Calculated properties

PBEsol, harmonic, at constant volume run on RhLaGe (space group I4_1md, #109) finished: harmonic Cv(298 K) from PBEsol = 72.0 J/(mol K)
PBEsol, harmonic, at constant volume run on ZnYCsSe3 (space group Cmcm, #63), element: Cs finished: harmonic Cv(298 K) from PBEsol = 144.6 J/(mol K)
PBEsol, harmonic, at constant volume run on TiHfH3 (space group Cmme, #67), element: H finished: harmonic Cv(298 K) from PBEsol = 53.5 J/(mol K)
PBEsol, harmonic, at constant volume run on LuHoS3 (space group R3, #146) finished: harmonic Cv(298 K) from PBEsol = 115.5 J/(mol K)
PBEsol, harmonic, at constant volume run on V3MoP4 (space group P-6m2) finished: harmonic Cv(298 K) from PBEsol = 164.8 J/(mol K)
PBEsol, harmonic, at constant volume run on PaAu2Al2 (space group I4/mmm), element: Au finished: harmonic Cv(298 K) from PBEsol = 116.5 J/(mol K)
PBEsol, harmonic, at constant volume run on lithium aluminate (LiAlO2) (space group I4_1/amd, #141) finished: harmonic Cv(298 K) from PBEsol = 67.2 J/(mol K) [experimental value: LiAlO2 (phase not stated): heat capacity 67.81 J/(mol K) (298 K)]
PBEsol, harmonic, at constant volume run on skutterudite Os4LaP12, element: La finished: harmonic Cv(298 K) from PBEsol = 359 J/(mol K)
PBEsol, harmonic, at constant volume run on SnNbScB2 (space group P3m1, #156) finished: harmonic Cv(298 K) from PBEsol = 95.0 J/(mol K)
PBEsol, harmonic, at constant volume run on CsCl-type thorium monoselenide (ThSe), element: Th finished: harmonic Cv(298 K) from PBEsol = 48.4 J/(mol K)
PBEsol, harmonic, at constant volume run on Ru2ZrIn (space group Fm-3m) finished: harmonic Cv(298 K) from PBEsol = 94.8 J/(mol K)
PBEsol, harmonic, at constant volume run on VCu4SCl6 (space group F-43m, #216) finished: harmonic Cv(298 K) from PBEsol = 278 J/(mol K)